Computed values

perturbation theory (r2SCAN) gives Cu3TaTe4 in P-43m (temperature: 300, bands: hse06, carriers: holes, doping: 19) an electronic contribution to the dielectric constant as entered in AMSET of 8.9.
perturbation theory (r2SCAN) predicts that BaGeLi$_2$Se$_4$ in I-42m (temperature: 300, bands: hse06, carriers: holes, doping: 19) has an electronic contribution to the dielectric constant as entered in AMSET of 5.2.
perturbation theory (r2SCAN) predicts that Au$_3$Bi$_2$Lu$_3$Sb$_2$ in I2$_1$3 (temperature: 600, bands: hse06, carriers: holes, doping: 19) has an electronic contribution to the dielectric constant as entered in AMSET of 27.9.
perturbation theory (r2SCAN) gives AuKSe$_2$ in P4/mbm an electronic contribution to the dielectric constant as entered in AMSET of 7.4.
perturbation theory (r2SCAN) predicts that kesterite Ag2ZnGeS4 in I-4 has an electronic contribution to the dielectric constant as entered in AMSET of 6.5.
perturbation theory (r2SCAN) gives PtS$_2$ in P-3m1 (temperature: 600, bands: hse06, carriers: holes, doping: 19) an electronic contribution to the dielectric constant as entered in AMSET of 14.9.